DFT results

Li3Co2Fe2O8 [C2/m, #12] / r2SCAN+U / magnetic moment 3.0 μB per formula unit
BaFeRuAs2 [I-4m2] / r2SCAN / magnetic moment 0.00 μB per formula unit
AuCrS2 [R-3m, #166] / r2SCAN / magnetic moment 0.00 μB per formula unit
Mn8Rh [I4/mmm] / r2SCAN / magnetic moment 0.00 μB per formula unit
PbCr3SnO9 [Cc] / PBE+U (remark: another spin order may be lower) / magnetic moment 4.00 μB per formula unit
LaVI5O16 [P2_1/c, #14] / HSEsol / magnetic moment 1.00 μB per formula unit
TbFeO3 [Pnma] / r2SCAN+U (remark: 4f moments left out) / magnetic moment 0.00 μB per formula unit
AlGeF7 [Imma, #74] / r2SCAN / magnetic moment 0.00 μB per formula unit
Fe2Co3 [I4/mmm] / OFR2 / magnetic moment 10.67 μB per formula unit
EuSbO4 [P2_1/c, #14] / r2SCAN (remark: the magnetic order is undecided) / magnetic moment 6.0 μB per formula unit
Ni3SnTeO8 [Fdd2, #43] / r2SCAN (remark: another spin order may be lower) / magnetic moment 2.00 μB per formula unit
Rb2BeF4 [P-3m1] / PBE / magnetic moment 0.00 μB per formula unit
AgPbMgF5 [P-1, #2] / r2SCAN / magnetic moment 0.00 μB per formula unit
AlRhO3 [R-3, #148] / r2SCAN / magnetic moment 0.00 μB per formula unit
P2NCl7 [C2/c, #15] / r2SCAN+D4 / magnetic moment 0.00 μB per formula unit
Li2GeO3 [C2/c] / r2SCAN / magnetic moment 0.00 μB per formula unit
TiCo2Al2 [R3m, #160] / mBEEF (remark: another spin order may be lower) / magnetic moment 2.09 μB per formula unit
MnPd2Te6 [C2/m, #12] / r2SCAN+rVV10 / magnetic moment 3.4 μB per formula unit
TiSnO3 [R3m] / r2SCAN / magnetic moment 0.00 μB per formula unit
CoRh2Au [I-4m2, #119] / WC (remark: another spin order may be lower) / magnetic moment 3.10 μB per formula unit
VMn3P4 [Pm] / r2SCAN / magnetic moment 0.00 μB per formula unit
K2Ba2SCl4 [C2/m, #12] / r2SCAN / magnetic moment 0.00 μB per formula unit
SmScO3 [Pnma] / r2SCAN (remark: 4f moments left out) / magnetic moment 0.00 μB per formula unit
MgW3O8 [P2/m, #10] / r2SCAN+U (remark: the magnetic order is undecided) / magnetic moment 4.00 μB per formula unit